Computed values

* monoclinic Zn2GeSiN4 (No. 4): DFT-PBEsol unit cell volume 172.6 Å³, number of formula units Z 2
* tetragonal Al5As4Sb (No. 119): DFT-PBEsol cell volume V 482.4 Å³, number of atoms in the cell 20
* CuTcO4 (P3121): r2SCAN+U unit cell volume (18 atoms) 297.9 Å³, volume per atom 16.55 Å³
* orthorhombic HfZrNb2Sn2 (No. 42): DFT-PBEsol conventional cell volume 492.0 Å³, number of formula units Z 4